Hg₀.₁₂₅Zn₀.₈₇₅S₀.₅Te₀.₅–ZnS₁₋ₓTeₓ (x = 0.3125) heterointerface grown on ZnSe(001)
functional: HSE06 with spin–orbit coupling
calculated first layer's gap: 1.703 eV